DFT results

1. La2Mg4NiAg in Amm2: r²SCAN 400–700 nm absorption cross section per volume of a sphere in water in the small-particle limit 19 μm²/μm³, 700–1350 nm absorption cross section per volume of a sphere in water in the small-particle limit 4.8 μm²/μm³
2. ordered Cd0.2Zn0.8Se in I-4m2, No. 119: r²SCAN V/N 24 Å³/atom
3. BeSnCl4 in Pmn2_1, No. 31: r2SCAN+rVV10 effective hole mass parallel to b 0.60 m_0, c-axis hole mass mh,c 1.3 m_0, mh* along a 2.1 m_0
4. Cr2VO5 in I4_1/amd, No. 141, for T = 300 K: r2SCAN+U a-axis lattice thermal conductivity of a single 100 nm grain 13 W/m-K, b-axis lattice thermal conductivity of a single 100 nm grain 13 W/m-K, lattice thermal conductivity along the c axis within a single 100 nm grain 4.3 W/m-K
5. ordered Zr0.5Ti0.5VSi in P4mm, No. 99: GGA-PBEsol lowest zone-center optical phonon frequency (negative if imaginary) 155.1 cm⁻¹
6. RbPuGeSe3 in P2_1/m, No. 11: r2SCAN+rVV10 local magnetic moment on Pu 4.80 μ_B
7. CuSnTeO6 in C2/c, No. 15: r²SCAN C44 27.1 GPa, C55 31.3 GPa, C66 72.5 GPa, C15 -21.3 GPa, C25 2.4 GPa, C35 0.4 GPa
8. hexagonal Tm(0001) on a cubic CsF(100) substrate: r2SCAN+rVV10 with HSE06 band edges (remark: this method failed a lab check: a barrier's change between two metals on one substrate; 4f levels left out) φBn 0.760 eV, φBp 6.59 eV
9. KRuTeO6 in P312, No. 149: r²SCAN conduction-band effective mass parallel to the ab plane 1.8 m_0
10. Au5In5Sn2Bi3 in R3m: r2SCAN+SOC electronic DOS in a window of about ±0.4 eV centered on the Fermi energy 0.369 states/eV per atom
11. Sr4MgSi2N6 in Fddd, at 600 K: r²SCAN a-axis lattice thermal conductivity of a single 100 nm grain 3.4 W/m-K, b-axis lattice thermal conductivity of a single 100 nm grain 1.4 W/m-K, lattice thermal conductivity along the c axis within a single 100 nm grain 1.4 W/m-K
12. Sr2GaSnAs in P2_1/m, No. 11: r2SCAN+rVV10 interband transition threshold 0.67 eV, total solar absorptance of an opaque surface 60 %, luminous transmittance T_lum for a 10 nm thin film 37 %, spectral extent of optical hyperbolicity 0.00 eV, average interband ε₂ between 800 and 2500 nm 9.3
13. Zr6Cu7Zn16 in Fm-3m, No. 225: r²SCAN DOS(EF) 0.43 per eV per atom
14. Sr4Ti2MoRuO12 in I4/mmm, No. 139: HSE bulk modulus B 184 GPa
15. Ba5Re3O15Cl in P6_3cm, No. 185, for T = 300 K: r²SCAN Λ_median of heat-carrying phonons 8.5 nm, median group velocity of heat-carrying phonons 1.7 km s⁻¹, thermal-conductivity-weighted median phonon lifetime 5.6 ps
16. Ho6Tl2C in Fm-3m, No. 225: Meep, on r2SCAN wire-grid extinction ratio (ER) at λ = 193 nm 6.8 dB, transmission of the wire grid at 193 nm 23 %